Formula  Space group  Functional  Result
Ba4SbP  Cmcm  r2SCAN  cell volume V (24 atoms) 956.6 Å³
C1 Ga1 Zr4  P4/mcc  LDA  cell volume V (12 atoms) 200.6 Å³
Sb4GaAlAs6  P3m1  PBEsol  cell volume V 352.2 Å³; number of formula units Z 1; volume per atom 29.35 Å³
Ge2 Nb2 Ru3  R3m  r2SCAN  cell volume V (hexagonal axes, Z = 3) 332.8 Å³; volume per atom 15.85 Å³
S5 Sn4 Zn1  I4/mmm  rev-vdW-DF2  cell volume V (Z = 2) 477.7 Å³; volume per atom 23.89 Å³
NiRu3Cu8  P-3m1  HSE06  cell volume V 146.6 Å³; number of atoms in the cell 12; volume per atom 12.22 Å³
Al1 N6 Sc2 Y3  P4/mmm  PET-MAD-S 1.6 (machine-learned potential)  cell volume V 153.5 Å³; number of formula units Z 1
Cr1 Cs1 Se2  R$\bar{3}$m  r2SCAN  cell volume V (hexagonal axes) 317.1 Å³; number of formula units Z 3